First-principles data

## UGeO4 (space group I41/a)
r²SCAN+U results
B_0: 189 GPa

## C2H9BKN (space group P21/c)
r²SCAN+rVV10 results
B_0: 12 GPa

## Co₂WTiLiAs₃ (space group P3m1)
DFT-r2SCAN results
B_0: 87 GPa

## ZrSc₃BN₃ (space group Pm-3m)
DFT-r2SCAN results
B_0: 193 GPa

## Au-Cu compound Au₃Cu (space group Pmmn)
MACE-MPA-0 (machine-learned potential) results
B_0: 137 GPa

## SrHg2In (space group Fm-3m)
r²SCAN+rVV10 results
B_0: 45 GPa

## B2 RuAl (space group Pm-3m)
DFT-r2SCAN results
B_0: 222 GPa
experiment: bulk modulus 208 GPa

## Cu₂Na₂Rb₂SbP (space group Pm)
DFT-r2SCAN results
B_0: 26 GPa

## nickel indium phosphide (Ni₇InP₂) (space group I4/mmm)
DFT-r2SCAN results
B_0: 190 GPa

## zirconium tantalum carbide (ZrTa₂C₃) (space group C2/m)
DFT-PBEsol results
B_0: 308 GPa

## Ni4RhZn5 (space group P4/mmm)
DFT-r2SCAN results
B_0: 175 GPa

## Ti-Ta-Mn compound Ti₄TaMn (space group C2/m)
DFT-r2SCAN results
B_0: 151 GPa